Calculated properties

AgSbSe2 in R-3m
functional: DFT-HSE06
total spin moment: 0.00 μB per formula unit

La3Mn2N5 in Immm
functional: DFT-r2SCAN
total spin moment: 0.00 μB per formula unit

Cu6InO8 in Fm-3m
functional: DFT-r2SCAN
total spin moment: 0.90 μB per formula unit

AcAl12 in I4/mmm
functional: DFT-r2SCAN
total spin moment: 0.00 μB per formula unit

3R-AgNiO2 in R-3m
functional: r²SCAN+U
total spin moment: 1.0 μB per formula unit

MgCu2ZnO4 in Pmm2
functional: rev-vdW-DF2
remark: another spin order may be lower
total spin moment: 0.54 μB per formula unit

CdZn15Ge15Sb32Po in P-4
functional: HSEsol
total spin moment: 0.00 μB per formula unit

Nb4VSn2Ge in I4/mcm
functional: DFT-r2SCAN
total spin moment: 0.00 μB per formula unit

HfSe2S in P21/m
functional: DFT-r2SCAN
total spin moment: 0.00 μB per formula unit

Hf2CrMn in Fm-3m
functional: DFT-PBEsol
remark: another spin order may be lower
total spin moment: 2.52 μB per formula unit

Li3Ag15SbBr17 in P31m
functional: r²SCAN+D4
remark: the magnetic order is undecided
total spin moment: 2.00 μB per formula unit

Ba5Zr3Ti2O15 in R-3m
functional: DFT-r2SCAN
total spin moment: 0.00 μB per formula unit